DFT results

r2SCAN+rVV10 gives Ra(PF6)2 [#2] a magnetic moment per formula unit of 0.00 μB.
HSE06 hybrid DFT gives Mn16AuCr7O32 [#2] (remark: the magnetic order is undecided) a total magnetic moment of 3.00 μB/formula unit.
r2SCAN+U predicts that Fe32O35 [#1] has a magnetic moment of 0.00 μB/formula unit.
r2SCAN meta-GGA predicts that Pd13Ga2 [#2] has a total magnetic moment per formula unit of 0.00 μB.
WC gives Ni4MnAg3 [#139] (remark: another spin order may be lower) a magnetic moment of 5.24 μB per formula unit.
r2SCAN meta-GGA predicts that SnTaO3 [C2] has a net magnetic moment per f.u. of 0.00 Bohr magnetons.
r2SCAN+rVV10 gives TeSe2 [#166] a total magnetic moment of 0.00 μB per formula unit.
r2SCAN+rVV10 gives YSbBr6 [#149] a total spin moment of 0.00 μB per formula unit.
RPBE gives Heusler Co2MnSb [#225] a total magnetic moment per formula unit of 5.93 μB.
r2SCAN+rVV10 gives ScNi2Al [Fm-3m] a total spin moment of 0.00 μB/formula unit.
r2SCAN meta-GGA gives Hf2TaC2Sb [P63/mmc] a total magnetic moment of 0.00 μB/formula unit.
r2SCAN+rVV10 gives Cs2CdU3S8 [#160] a magnetic moment of 6.00 μB/formula unit.
GGA-PBEsol gives Cu3Sn2Si3P6 [I-43m] a net moment per formula unit of 0.00 μB.
TASK gives VFeCoIn [#216] (remark: not the ground state; doubtful) a magnetic moment per formula unit of 2.17 μB.
MGGAC gives CrGa2Sb2 [#72] (remark: other calculations of this phase find no net moment) a net magnetic moment per f.u. of 2.00 Bohr magnetons.
r2SCAN meta-GGA predicts that Pb2UCoO6 [Fm-3m] (remark: another spin order may be lower) has a total spin moment of 3.05 μB/formula unit.